First-principles data

inverse spinel NiFe2O4 in Imma / BEEF-vdW (remark: in the model cell's axes, which needn't be the real crystal's) / elastic stiffness constant C11 260 GPa / elastic stiffness constant C12 107 GPa / elastic stiffness constant C13 124 GPa / elastic stiffness constant C33 232 GPa / elastic stiffness constant C44 67.1 GPa / elastic stiffness constant C66 51.5 GPa
SrCuSBr in P4/nmm / PET-MAD-S 1.6+D3(BJ) (machine-learned potential) / elastic stiffness constant C11 33.58 GPa / elastic stiffness constant C12 54.40 GPa / elastic stiffness constant C13 27.49 GPa / elastic stiffness constant C33 74.01 GPa / elastic stiffness constant C44 -8.11 GPa